With PBEsol, we obtain for tetragonal CuPt₅O₈ (No. 115) a net magnetic moment of 0.00 μB per formula unit.

With PBE, we obtain for orthorhombic AcIr₂Be₂ (No. 70) a total magnetic moment of 0.00 μB per formula unit.